First-principles data

Q: What does r²SCAN give for the (121) surface of Hf3SnO8 in Pmmm?
A: The E_surf is 1.6 J/m².

Task: estimate the r²SCAN+rVV10 result for Fe(110) on TiSi2(010) (C54 structure) (remark: this method failed its lab check).
Answer: interface separation energy 3.61 J/m², W_adh (upper limit 2 × metal surface energy) 3.61 J/m² and equilibrium contact angle 74 deg

Q: What does r²SCAN+rVV10 give for P6/mmm YCu5(10-10) on Cmcm YGe3(010)?
A: The minimum distance across the interface d_min is 2.36 angstrom and the ΔΦ (YCu5 relative to YGe3) is -1.54 eV.

Task: estimate the r²SCAN result for the (100) face of sulvanite copper niobium sulfide in P-43m (top layer half a plane of Cu, then 2 S, from the bulk band edges).
Answer: E_vac − E_VBM 4.8 eV

Task: estimate the r²SCAN result for ScCoBC in P4/nmm.
Answer: B–C nearest-neighbor distance 1.47 angstrom, Co–B nearest-neighbor distance 2.12 angstrom and Sc–C nearest-neighbor distance 2.23 angstrom

Q: What does r²SCAN+rVV10 give for R-3m RbLaO2(10-14) on Pbca PdS2(001)?
A: The work of separation per unit area is 0.44 J/m², the minimum distance across the interface d_min is 2.89 angstrom and the interface dipole Δ is -1.14 eV.

Q: What does r²SCAN give for Al on Si's site next to Si on Hf's site in HfSiO4 in I41/amd (remark: Al_Si–Si_Hf(+1) can rearrange into a lower defect; Al_Si–Si_Hf can rearrange into a lower defect; the host may rearrange around Al_Si–Si_Hf(+1))?
A: The complex binding energy (Al_Si^0 + Si_Hf^+ ⇌ (Al_Si-Si_Hf)^+, energy released on pairing) is 0.97 eV.

Task: estimate the r²SCAN with HSE06 band edges result for fluorine incorporated on the oxygen sublattice (FO) in cristobalite-like boron phosphate.
Answer: FWHM at 300 K of the luminescence from hole capture by a centre of charge -1 0.92 eV

Task: estimate the r²SCAN result for AuSc4AsSe2 in P2/m.
Answer: free-carrier plasma frequency 2.80 eV, r.m.s. Fermi speed 3.34 ×10⁵ m/s, figure of merit ρ_0λ 22.2 ×10⁻¹⁶ Ω m², lowest Drude plasma frequency 2.68 eV, Drude plasma energy (maximum over directions) 2.88 eV and product of bulk resistivity and mean free path (ρ_0λ) along the optimal axis 21.2 ×10⁻¹⁶ Ω m²

Q: What does GGA-PBEsol give for Al6Co5Ag in Cmmm?
A: The net magnetic moment μ is 0.2 μ_B/atom.

Task: estimate the r²SCAN result for sulvanite-type copper tantalum telluride.
Answer: temperature coefficient of the band gap at 300 K -0.19 meV/K, energy gap shift due to zero-point motion -14 meV, ΔE_g at 300 K relative to the static-lattice gap -58 meV, ΔE_g (0 K → 300 K) -44 meV and Tr(ε_∞)/3 8.80

Task: estimate the r²SCAN result for In3Sr2 in Fdd2.
Answer: Re ε_r at 633 nm wavelength -9.1 and ε″(633 nm) 19

Task: estimate the r²SCAN+D4 result for the (01-13) face of 1T-germanium ditelluride (remark: perhaps lowered by a distortion).
Answer: E_surf 0.1 J/m²

Task: estimate the r²SCAN result for AlIrCoZr in F-43m.
Answer: free-carrier plasma frequency 3.27 eV, r.m.s. Fermi speed 4.63 ×10⁵ m/s and figure of merit ρ_0λ 22.3 ×10⁻¹⁶ Ω m²

Q: What does GFN1-xTB (tight binding) give for aluminum incorporated on the germanium sublattice (AlGe) (site 5 of 5) in ordered Ge2.5Si1.5C3 in Cm (1-in-20 replacement)?
A: The DOS within ~0.4 eV of E_F is 0.038 states/eV per atom.

Task: estimate the r²SCAN result for Sr6AgZn2 in C2/m.
Answer: enthalpy of formation -0.1 eV atom⁻¹